First-principles data

| Crystal | Space group | System | Theory | Result |
|---|---|---|---|---|
| KSbSe2 | C2/c | - | DFT-r2SCAN | lowest zone-centre optic mode frequency (negative when imaginary) 40.57 cm^-1; mean phonon thermal conductivity κ_ph at a temperature of 300 K 0.932 W/m-K; isotropic average of the lattice thermal conductivity tensor at 300 K in the absence of isotopic disorder 0.937 W/m-K |
| CaMg2Ag2 | #139 | +2% equibiaxial strain in (100), other strain components zero | PET-OMat-S (machine-learned potential) | lowest zone-centre optic mode frequency (negative when imaginary) 71.44 cm^-1 |
| AlSiS | #166 | P = 2 GPa | rev-vdW-DF2 | lowest zone-centre optic mode frequency (negative when imaginary) 79.18 cm^-1; mean phonon thermal conductivity κ_ph at a temperature of 300 K 23.72 W/m-K; lattice thermal conductivity perpendicular to the c axis at 300 K 32.14 W/m-K; κ_ph ∥ c at 300 K 6.874 W/m-K; isotropic average of the lattice thermal conductivity tensor at 300 K in the absence of isotopic disorder 24.17 W/m-K |
| MgWRh2 | #123 | biaxial ε_∥ = +4.5%, (100) plane | PET-OMAD-S (machine-learned potential) | lowest zone-centre optic mode frequency (negative when imaginary) 117.6 cm^-1 |
| KMg4Sb3 | R-3m | +3% biaxial strain in the (0001) plane | DFT-PBEsol | lowest zone-centre optic mode frequency (negative when imaginary) 48.10 cm^-1 |
| TaPd | #129 | -1.6% [100] uniaxial strain | DFT-PBEsol | lowest zone-centre optic mode frequency (negative when imaginary) 132.7 cm^-1 |
| Fe5Pt4Co | #47 | - | MACE-MPA-0 (machine-learned potential) | lowest zone-centre optic mode frequency (negative when imaginary) 42.18 cm^-1 |
| cubic antiperovskite Ca3GeO | #221 | P = 8 GPa | MACE-MPA-0 (machine-learned potential) | lowest zone-centre optic mode frequency (negative when imaginary) 109.0 cm^-1 |
| tetragonal CaWO4 | - | P = 3 GPa | DFT-HSE06 | lowest zone-centre optic mode frequency (negative when imaginary) 83.25 cm^-1 |
| B2PAs | #115 | biaxial ε_∥ = +0.75%, (100) plane | GFN1-xTB (tight binding) | lowest zone-centre optic mode frequency (negative when imaginary) 219.2 cm^-1 |
| La4SnSe3 | I4/mmm | +0.8% uniaxial strain along [100] | DFT-r2SCAN | lowest zone-centre optic mode frequency (negative when imaginary) 67.35 cm^-1 |
| YZnNiGe2 | #119 | - | DFT-r2SCAN | lowest zone-centre optic mode frequency (negative when imaginary) 52.63 cm^-1 |